First-principles data

compound, symmetry, case, functional, remark, a-axis lattice thermal conductivity of a single 100 nm grain [W/(m K)], grain-interior phonon thermal conductivity parallel to b at 100 nm grain size [W/(m K)], lattice thermal conductivity κL of an individual 100 nm crystallite along the c axis [W/(m K)]
Sm2O2(CN2), "P-3m1, #164", temperature: 300 K, r2SCAN meta-GGA, -, 7.5, 7.5, 3.7
Y2NiRhO6, "P21/c, #14", temperature: 300 K, r²SCAN+U, -, 3.8, 4.0, 3.6
wurtsalt ZnZrN2, -, temperature: 600 K, r2SCAN meta-GGA, -, 3.6, 3.6, 2.4
CuGaAlO4, P4122, at 600 K, r2SCAN meta-GGA, -, 5.0, 5.0, 3.8
defect stannite ZnGa2Se4, I-42m, at 600 K, r2SCAN meta-GGA, -, 3.1, 3.1, 2.3
Cu2MnInS4, "I-42m, #121", temperature: 300 K, r2SCAN meta-GGA, "metallic, and in good metals electrons carry most of the heat; the lattice part leaves out scattering by electrons, so may be too high", 4.9, 4.9, 4.2
RbSmS2, R-3m, at 600 K, r²SCAN+rVV10, -, 1.9, 1.9, 1.0
Cu2InGaTe4, I-4, at 300 K, r²SCAN+rVV10, -, 4.0, 4.0, 3.4